Calculations on Mn3FeGeSb [Pmm2, #25] with DFT (r2SCAN) yield a conventional cell volume (Z = 1) of 98.58 Å³.